Computed values

Crystal	Space group	Case	Theory	Remark	Result
Ni(110) on trigonal GeO2(10-11)	-	-	r2SCAN+rVV10	this method failed a lab check: work of separation	W_sep 2.00 J m⁻²
ScPtGa2	Cmcm	-	r2SCAN meta-GGA	-	mean Sc Bader volume 11.4 Å³; mean Pt Bader volume 24.3 Å³; mean Ga Bader volume 15.9 Å³
monoclinic Au2Pd6Zr(100) surface	C2/m, No. 12	16.8 Å film	HSE06 hybrid DFT	-	work function φ 4.7 eV
orthorhombic SnIn2CaN4	Pmn21, No. 31	-	r2SCAN meta-GGA	-	net magnetic moment μ 0.0 μB/atom